First-principles data

Ir5Rh4 (space group Immm) by MACE-MPA-0 (machine-learned potential) => unit cell volume 256.5 Å³, number of atoms in the cell 18, volume per atom 14.25 Å³
CoGa3 (space group No. 136) by optB86b-vdW => unit cell volume 249.1 Å³, number of formula units Z 4
Ac4Cu4O4SeS3 (space group I4mm) by MACE-MPA-0 (machine-learned potential) => unit cell volume (Z = 2) 610.3 Å³
ZrCuSi2 (space group No. 129) by r2SCAN+rVV10 => unit cell volume (8 atoms) 122.8 Å³
Y2ZrP3 (space group P-3m1) by MACE-MPA-0 (machine-learned potential) => unit cell volume (Z = 1) 126.5 Å³
Sb2Ga2NAs3 (space group No. 156) by GGA-PBEsol => unit cell volume 188.1 Å³, number of formula units Z 1, volume per atom 23.51 Å³
LaZnAl3 (space group I4mm) by r²SCAN => unit cell volume (Z = 2) 203.3 Å³, volume per atom 20.33 Å³
Li6ZrSn (space group No. 38) by GAM => unit cell volume 315.2 Å³, number of formula units Z 2, volume per atom 19.70 Å³
Sb4SeTe5 (space group No. 166) by r2SCAN+rVV10 => unit cell volume (hexagonal axes) 955.8 Å³, number of atoms in the cell 30
RhAl2 (space group No. 225) by r²SCAN => unit cell volume (Z = 4) 199.5 Å³, volume per atom 16.63 Å³
Sr2CoRuSi2 (space group No. 115) by r2SCAN+rVV10 => unit cell volume (Z = 1) 141.8 Å³, volume per atom 23.63 Å³
MgCdZn3Te5 (space group No. 8) by PET-OMAD-S (machine-learned potential) => unit cell volume 603.9 Å³, number of formula units Z 2